C15 Laves phase BaPt₂ was studied in r2SCAN meta-GGA, where its shear modulus μ equals 42 GPa and its Young's modulus equals 112 GPa.

Within r2SCAN meta-GGA, Na2Al2TeS3 (C2) is found to have a shear modulus μ of 15 GPa and a Young's modulus of 38 GPa.

Y2Ni2Ag (Cmmm) was studied in r2SCAN meta-GGA, where its shear modulus μ equals 25.5 GPa, its Young's modulus equals 69.5 GPa, its Poisson ratio (ν) equals 0.36, its volumetric mass density equals 6.87 g/cm^3, its bulk modulus −V(∂P/∂V) equals 82.7 GPa and its universal anisotropic index equals 0.57.

Within r2SCAN meta-GGA, monoclinic AcIrH₄ (C2/c) is found to have a shear modulus μ of 24.1 GPa, a Young's modulus of 65.1 GPa, a Poisson ratio (ν) of 0.35, a volumetric mass density of 9.65 g/cm^3, a bulk modulus −V(∂P/∂V) of 72.6 GPa and a universal anisotropic index of 2.7.

Within r2SCAN meta-GGA, trigonal BiGeSbO₆ (P312) is found to have a shear modulus μ of 74.6 GPa, a Young's modulus of 193 GPa, a Poisson ratio (ν) of 0.30, a volumetric mass density of 7.23 g/cm^3, a bulk modulus −V(∂P/∂V) of 153 GPa and a universal anisotropic index of 0.68.

Within r2SCAN meta-GGA, orthorhombic Ba₂La₄CuPtO₁₀ (Cmmm) is found to have a shear modulus μ of 53.1 GPa, a Young's modulus of 139 GPa, a Poisson ratio (ν) of 0.31, a volumetric mass density of 7.43 g/cm^3, a bulk modulus −V(∂P/∂V) of 124 GPa and a universal anisotropic index of 0.35.

Within r2SCAN meta-GGA, hexagonal YbCuGe (P6₃/mmc) is found to have a shear modulus μ of 40.1 GPa, a Young's modulus of 102 GPa, a Poisson ratio (ν) of 0.27, a volumetric mass density of 8.95 g/cm^3, a bulk modulus −V(∂P/∂V) of 60.8 GPa and a universal anisotropic index of 2.2. Experimentally, YbCuGe (hexagonal) has a density of 9.49 g/cm³ (298 K).

Within r2SCAN meta-GGA, cubic ScZrCuZn (F4̄3m) is found to have a shear modulus μ of 41.3 GPa, a Young's modulus of 109 GPa, a Poisson ratio (ν) of 0.32, a volumetric mass density of 6.18 g/cm^3, a bulk modulus −V(∂P/∂V) of 102 GPa and a universal anisotropic index of 1.1.

Within r2SCAN+rVV10, LiHf3Se6 (P-3m1) is found to have a shear modulus μ of 28 GPa and a Young's modulus of 69 GPa.

Within r2SCAN+U, NiTiO3 (R3c) is found to have a shear modulus μ of 85.1 GPa, a Young's modulus of 223 GPa, a Poisson ratio (ν) of 0.31, a volumetric mass density of 5.08 g/cm^3, a bulk modulus −V(∂P/∂V) of 198 GPa and a universal anisotropic index of 0.10. Experiment gives NiTiO3 (R-3) a density of 5.097 g/cm³.

Ti4Ni2O (Fd-3m) was studied in r2SCAN meta-GGA, where its shear modulus μ equals 99.6 GPa, its Young's modulus equals 250 GPa, its Poisson ratio (ν) equals 0.26, its volumetric mass density equals 6.01 g/cm^3, its bulk modulus −V(∂P/∂V) equals 171 GPa and its universal anisotropic index equals 0.00. Measurements on Ti4Ni2O (phase not stated) find a Young's modulus of 261.9 GPa (reaction phase in brazed joint, nanoindentation).

Within r2SCAN meta-GGA, orthorhombic Sc₂TaRu₃ (Cmmm) is found to have a shear modulus μ of 96.6 GPa, a Young's modulus of 248 GPa, a Poisson ratio (ν) of 0.28, a volumetric mass density of 9.89 g/cm^3, a bulk modulus −V(∂P/∂V) of 190 GPa and a universal anisotropic index of 0.28.

C17H14Cu2I2NP (P-1) was studied in r2SCAN+rVV10, where its shear modulus μ equals 4.0 GPa, its Young's modulus equals 10.6 GPa, its Poisson ratio (ν) equals 0.33, its volumetric mass density equals 2.39 g/cm^3, its bulk modulus −V(∂P/∂V) equals 9.4 GPa and its universal anisotropic index equals 1.8.

orthorhombic Gd₂(CN₂)NBr (Cmmm) was studied in r2SCAN meta-GGA, where its shear modulus μ equals 35.3 GPa, its Young's modulus equals 93.6 GPa, its Poisson ratio (ν) equals 0.32, its volumetric mass density equals 6.41 g/cm^3, its bulk modulus −V(∂P/∂V) equals 87.5 GPa and its universal anisotropic index equals 0.85.

tetragonal BaPd₂SbP (I4/mmm) was studied in r2SCAN meta-GGA, where its shear modulus μ equals 41.5 GPa, its Young's modulus equals 105 GPa, its Poisson ratio (ν) equals 0.27, its volumetric mass density equals 7.51 g/cm^3, its bulk modulus −V(∂P/∂V) equals 76.6 GPa and its universal anisotropic index equals 0.10.

La2SiO5 (C2/c) was studied in r2SCAN meta-GGA, where its shear modulus μ equals 33.1 GPa, its Young's modulus equals 84.3 GPa, its Poisson ratio (ν) equals 0.27, its volumetric mass density equals 4.93 g/cm^3, its bulk modulus −V(∂P/∂V) equals 56.4 GPa and its universal anisotropic index equals 2.1.

Within r2SCAN meta-GGA, tetragonal Gd₂CoAl₄Ge₂ (I4/mmm) is found to have a shear modulus μ of 72 GPa and a Young's modulus of 172 GPa.

Ca2Cu(PO4)2 (P-1) was studied in r2SCAN meta-GGA, where its shear modulus μ equals 30.4 GPa, its Young's modulus equals 79.6 GPa, its Poisson ratio (ν) equals 0.31, its volumetric mass density equals 3.29 g/cm^3, its bulk modulus −V(∂P/∂V) equals 62.3 GPa and its universal anisotropic index equals 1.2.

monoclinic AgVO₄ (C2/c) was studied in r2SCAN+U, where its shear modulus μ equals 26 GPa and its Young's modulus equals 64 GPa.

tetragonal CrNb₅WO₄ (P4/mmm) was studied in r2SCAN meta-GGA, where its shear modulus μ equals 115 GPa and its Young's modulus equals 295 GPa.

orthorhombic MnRhAs₂ (Pmc2₁) was studied in r2SCAN meta-GGA, where its shear modulus μ equals 56.3 GPa, its Young's modulus equals 140 GPa, its Poisson ratio (ν) equals 0.25, its volumetric mass density equals 8.03 g/cm^3, its bulk modulus −V(∂P/∂V) equals 92.0 GPa and its universal anisotropic index equals 0.55.

Within r2SCAN+U, rhombohedral Ni₅SiO₇ (R3m) is found to have a shear modulus μ of 104 GPa and a Young's modulus of 265 GPa.

orthorhombic BaSr₅Mg₆ (Cmmm) was studied in r2SCAN meta-GGA, where its shear modulus μ equals 11.4 GPa, its Young's modulus equals 28.7 GPa, its Poisson ratio (ν) equals 0.26, its volumetric mass density equals 2.64 g/cm^3, its bulk modulus −V(∂P/∂V) equals 19.7 GPa and its universal anisotropic index equals 2.6.

Within r2SCAN+rVV10, tetragonal CaLa₂Te₄ (I4̄2d) is found to have a shear modulus μ of 26 GPa and a Young's modulus of 66 GPa.

tetragonal Sc₅Rh₄Zn (P4/mmm) was studied in r2SCAN meta-GGA, where its shear modulus μ equals 61.0 GPa, its Young's modulus equals 158 GPa, its Poisson ratio (ν) equals 0.30, its volumetric mass density equals 6.89 g/cm^3, its bulk modulus −V(∂P/∂V) equals 130 GPa and its universal anisotropic index equals 0.02.

cubic NbCoNiIn (F4̄3m) was studied in r2SCAN meta-GGA, where its shear modulus μ equals 74.3 GPa, its Young's modulus equals 195 GPa, its Poisson ratio (ν) equals 0.31, its volumetric mass density equals 9.23 g/cm^3, its bulk modulus −V(∂P/∂V) equals 171 GPa and its universal anisotropic index equals 0.85.

triclinic C₂₅H₃₂N₂O₇ (P1) was studied in r2SCAN+rVV10, where its shear modulus μ equals 4.7 GPa, its Young's modulus equals 12.2 GPa, its Poisson ratio (ν) equals 0.29, its volumetric mass density equals 1.36 g/cm^3, its bulk modulus −V(∂P/∂V) equals 8.4 GPa and its universal anisotropic index equals 2.6.

monoclinic La₂IrSi₂ (C2/m) was studied in r2SCAN meta-GGA, where its shear modulus μ equals 33.1 GPa, its Young's modulus equals 87.7 GPa, its Poisson ratio (ν) equals 0.32, its volumetric mass density equals 7.47 g/cm^3, its bulk modulus −V(∂P/∂V) equals 80.3 GPa and its universal anisotropic index equals 0.71.

Within r2SCAN meta-GGA, LiH2PO3 (Pna21) is found to have a shear modulus μ of 16.1 GPa, a Young's modulus of 41.1 GPa, a Poisson ratio (ν) of 0.28, a volumetric mass density of 2.03 g/cm^3, a bulk modulus −V(∂P/∂V) of 30.2 GPa and a universal anisotropic index of 0.35. When it is measured, the density is 2.02 g/cm³ (single crystal).

rhombohedral ordered Sn₀.₇₅Ge₀.₂₅Te (R3m) was studied in r2SCAN+rVV10, where its shear modulus μ equals 23.2 GPa, its Young's modulus equals 57.5 GPa, its Poisson ratio (ν) equals 0.24, its volumetric mass density equals 6.25 g/cm^3, its bulk modulus −V(∂P/∂V) equals 35.8 GPa and its universal anisotropic index equals 3.0.

Within r2SCAN+U, orthorhombic Nd₃MoO₇ (P2₁2₁2₁) is found to have a shear modulus μ of 62.9 GPa, a Young's modulus of 161 GPa, a Poisson ratio (ν) of 0.28, a volumetric mass density of 6.75 g/cm^3, a bulk modulus −V(∂P/∂V) of 113 GPa and a universal anisotropic index of 0.57.

monoclinic nickel metavanadate (NiV₂O₆) (P2₁/c) was studied in r2SCAN+U, where its shear modulus μ equals 58 GPa and its Young's modulus equals 152 GPa.